Li₂SrF₄ (I4̄, no. 82) was studied in r2SCAN+rVV10, where its density equals 3.34 g/cm³, its energy above competing phases equals 126 meV/atom and its cohesive energy equals 4.79 eV/atom.
Within r2SCAN+rVV10, a-ZrO₂-Al₂O₃ (27.4 mol% Al₂O₃, balance ZrO₂) (remark: a learned potential made the glass) is found to have a density of 4.590 g/cm³, a Young's modulus of 139.028 GPa, a mean coordination of the cations of 5.617, a mean bond length of 2.011 Å and a formation energy of -3.472 eV/atom.